DFT results

crystal  symmetry  system  functional  remark  result
MnRh2Al4  P4/mmm, No. 123  -  PBEsol+DMFT  -  largest screened d-shell local moment in the paramagnetic phase 2.011 μ_B; maximum equal-time d-shell moment 2.610 μ_B
HfTiNbN3  I4mm, No. 107  at 1.5 GPa  PBEsol+DMFT  -  largest screened d-shell local moment in the paramagnetic phase 0.093 μ_B; maximum equal-time d-shell moment 1.601 μ_B; quasiparticle mass enhancement 1/Z 1.140
rock-salt VN  -  at 16 GPa  PBEsol+DMFT  -  largest screened d-shell local moment in the paramagnetic phase 0.315 μ_B; maximum equal-time d-shell moment 1.749 μ_B; quasiparticle mass enhancement 1/Z 1.473
Z phase (TaCrN)  -  +1.5% equibiaxial strain in (001)  PBEsol+DMFT  -  largest screened d-shell local moment in the paramagnetic phase 0.152 μ_B; maximum equal-time d-shell moment 1.892 μ_B; quasiparticle mass enhancement 1/Z 1.204
NiSiP2  P3m1  (11-20) surface, 3.4 Å film  PBEsol+DMFT  -  largest screened d-shell local moment in the paramagnetic phase 0.147 μ_B; maximum equal-time d-shell moment 1.005 μ_B; quasiparticle mass enhancement 1/Z 1.325
NbCu2  P6/mmm, No. 191  -  PBEsol+DMFT  -  largest screened d-shell local moment in the paramagnetic phase 0.070 μ_B; maximum equal-time d-shell moment 1.757 μ_B; quasiparticle mass enhancement 1/Z 1.094
Ti4WMn5  P4/mmm, No. 123  -  PBEsol+DMFT  -  largest screened d-shell local moment in the paramagnetic phase 0.526 μ_B; maximum equal-time d-shell moment 1.996 μ_B; quasiparticle mass enhancement 1/Z 1.392
FeCu8  I4/mmm  -  PBEsol+DMFT  not the ground state  largest screened d-shell local moment in the paramagnetic phase 2.415 μ_B; maximum equal-time d-shell moment 2.610 μ_B
MoMn2Al5  I4/mmm  -  PBEsol+DMFT  -  largest screened d-shell local moment in the paramagnetic phase 2.295 μ_B; maximum equal-time d-shell moment 2.789 μ_B
ordered MgMnSi0.25Ge0.75  I4mm, No. 107  -  PBEsol+DMFT  -  largest screened d-shell local moment in the paramagnetic phase 2.879 μ_B; maximum equal-time d-shell moment 3.198 μ_B
Ti3InO  Cmmm, No. 65  -  PBEsol+DMFT  -  largest screened d-shell local moment in the paramagnetic phase 0.220 μ_B; maximum equal-time d-shell moment 1.642 μ_B; quasiparticle mass enhancement 1/Z 1.296
PtPdCu3  Imm2, No. 44  -  PBEsol+DMFT  -  largest screened d-shell local moment in the paramagnetic phase 0.024 μ_B; maximum equal-time d-shell moment 0.659 μ_B; quasiparticle mass enhancement 1/Z 1.011
Os4IrCoSi2  P-4m2, No. 115  using the Mo4IrCoSi2 cell parameters  PBEsol+DMFT  -  largest screened d-shell local moment in the paramagnetic phase 0.851 μ_B; maximum equal-time d-shell moment 1.558 μ_B; quasiparticle mass enhancement 1/Z 1.536
NiGeO3  R32, No. 155  R32-ordered, unlike-pair fraction 75%  PBEsol+DMFT  -  largest screened d-shell local moment in the paramagnetic phase 1.878 μ_B; maximum equal-time d-shell moment 1.912 μ_B
LaRu2P2  Fmmm, No. 69  -  PBEsol+DMFT  -  largest screened d-shell local moment in the paramagnetic phase 0.047 μ_B; maximum equal-time d-shell moment 1.446 μ_B; quasiparticle mass enhancement 1/Z 1.057
VS2N3Br2  P-1, No. 2  neutral antisite S on the N sublattice (site 2 of 3), 32-site supercell  PBEsol+DMFT  -  largest screened d-shell local moment in the paramagnetic phase 1.185 μ_B; maximum equal-time d-shell moment 1.882 μ_B